Computed values

[PBEsol] Ti3C (Immm, orthorhombic): volume of the unit cell (8 atoms) = 113.7 Å³
[PET-OMAD-S (machine-learned potential)] GePt3S4 (Pmmm, orthorhombic): volume of the unit cell (8 atoms) = 154.1 Å³
[vdW-DF-cx] TiHfSr2O6 (Fm-3m, cubic): volume of the unit cell = 516.3 Å³, number of atoms in the cell = 40
[BEEF-vdW] Ti2MoPt (Fm-3m): volume of the unit cell = 249.6 Å³, number of atoms in the cell = 16, volume per atom = 15.60 Å³
[r2SCAN] BiAlB2O6 (R-3c, rhombohedral): volume of the unit cell (hexagonal axes) = 612.6 Å³, number of formula units Z = 6, volume per atom = 10.21 Å³
[PBE] W3SbS4Br (P31m, trigonal): volume of the unit cell = 224.1 Å³, number of atoms in the cell = 9, volume per atom = 24.90 Å³
[r²SCAN+rVV10] SrBa2Cl6 (P-3m1, trigonal): volume of the unit cell (Z = 1) = 277.6 Å³
[r2SCAN] PtIr2Fe2Mn (C2/m, monoclinic): volume of the unit cell = 332.6 Å³, number of formula units Z = 4
[PET-OMat-S (machine-learned potential)] TiZrHf2N4 (I4/mmm, tetragonal): volume of the unit cell (16 atoms) = 181.4 Å³, volume per atom = 11.34 Å³
[PET-OMat-S+D3(BJ) (machine-learned potential)] rock-salt SrSe (Fm-3m, cubic): volume of the unit cell (Z = 4) = 240.5 Å³
[r2SCAN] LaNiP (P-6m2): volume of the unit cell = 57.48 Å³, number of atoms in the cell = 3
[optB86b-vdW] SnHgAg2STe3 (Cm, monoclinic): volume of the unit cell (Z = 2) = 498.0 Å³
[r²SCAN+rVV10] PbSe (P63/mmc): volume of the unit cell = 233.2 Å³, number of atoms in the cell = 8, volume per atom = 29.15 Å³
[PBE] CrCaF4 (I41md, tetragonal): volume of the unit cell (24 atoms) = 366.2 Å³, volume per atom = 15.26 Å³
[r2SCAN] SnPd4ScLuGe (P4/mmm, tetragonal): volume of the unit cell = 138.0 Å³, number of formula units Z = 1
[r²SCAN+rVV10] Na2SeI6 (Fddd, orthorhombic): volume of the unit cell (72 atoms) = 2704 Å³